Bi3Te in #25 | r2SCAN+rVV10 | magnetic moment: 0.00 μB per formula unit
NiFe5 in #65 | DFT (PBEsol) | magnetic moment: 11.55 μB per formula unit
PtBaHI in #160 | HSE06 hybrid DFT | magnetic moment: 0.00 μB per formula unit
Ga2SrO4 in #166 | HSE06 hybrid DFT | magnetic moment: 0.00 μB per formula unit